Crystal  Symmetry  Theory  Remark  Result
cubic WCoSi  F-43m, cubic  r2SCAN+rVV10  -  volume of the unit cell 167.4 Å³; number of atoms in the cell 12
monoclinic ZnSiSbAs  Cc, monoclinic  r2SCAN+rVV10  -  cell volume V 384.5 Å³; number of formula units Z 4
Ga5AlP4As2  P3m1  GGA-PBEsol  -  unit cell volume 259.2 Å³; number of atoms in the cell 12
fcc CrH2  -  GGA-PBE  not the ground state  unit-cell volume (12 atoms) 69.23 Å³; volume per atom 5.769 Å³
tetragonal NaMn4AsTe3  P4mm, tetragonal  r2SCAN+rVV10  -  cell volume 254.4 Å³; number of formula units Z 1
hexagonal GeSi2C3  P63mc, hexagonal  SevenNet-0 (machine-learned potential)  -  conventional cell volume 132.9 Å³; number of formula units Z 2
tetragonal Si2GeC  P-4m2, tetragonal  GGA-PBE  -  cell volume (Z = 1) 61.12 Å³
orthorhombic Eu4GeSiS8  Pmc21, orthorhombic  PBE+U  -  unit cell volume (28 atoms) 702.0 Å³
orthorhombic Hf2GeSi3  C2221, orthorhombic  r²SCAN  -  unit-cell volume 393.4 Å³; number of formula units Z 4
orthorhombic Ba3BiAs4  Immm, orthorhombic  HSE  -  conventional cell volume (16 atoms) 539.1 Å³
TaVC2  P63/mmc  r²SCAN  -  unit cell volume 80.40 Å³; number of formula units Z 2
tetragonal La16FeCu15Sb32  I-42m, tetragonal  r2SCAN+rVV10  -  unit cell volume 3174 Å³; number of atoms in the cell 128
rhombohedral Mo2N  R-3m, rhombohedral  PET-MAD-S 1.6 (machine-learned potential)  -  conventional cell volume (hexagonal axes) 107.3 Å³; number of formula units Z 3; volume per atom 11.92 Å³
orthorhombic In5AlN3Sb3  Amm2, orthorhombic  MACE-MPA-0 (machine-learned potential)  -  unit cell volume 523.2 Å³; number of formula units Z 2; volume per atom 21.80 Å³
trigonal AgGaP2Se6  P-31c, trigonal  rev-vdW-DF2  -  volume of the unit cell (20 atoms) 471.6 Å³; volume per atom 23.58 Å³
monoclinic PdNi3Ge4  Pm, monoclinic  GGA-PBE  -  volume of the unit cell 115.8 Å³; number of atoms in the cell 8; volume per atom 14.48 Å³
rhombohedral Nb2Zr3Al  R32, rhombohedral  PET-OMat-S (machine-learned potential)  -  unit cell volume (hexagonal axes, Z = 3) 366.9 Å³; volume per atom 20.38 Å³
monoclinic SnO2  C2/m, monoclinic  PET-OMAD-S (machine-learned potential)  -  volume of the conventional unit cell 254.7 Å³; number of atoms in the cell 18
tetragonal WPt5  P4/mmm, tetragonal  GGA-PBEsol  -  unit cell volume (6 atoms) 90.37 Å³; volume per atom 15.06 Å³
Ba5Se3STe  Cm  HSE  -  cell volume V 743.2 Å³; number of atoms in the cell 20; volume per atom 37.16 Å³
ScRh3Ge2  P-3m1  r²SCAN  -  unit-cell volume (Z = 1) 89.64 Å³; volume per atom 14.94 Å³
Mg2CdHgZn4Te8  Amm2  HSE  -  unit cell volume (32 atoms) 1013 Å³
D03 Fe3Ge  -  SCAN+rVV10  doubtful  volume of the conventional unit cell 185.4 Å³; number of formula units Z 4
YZn2Al2  I4/mmm  WC  -  conventional cell volume (Z = 2) 179.1 Å³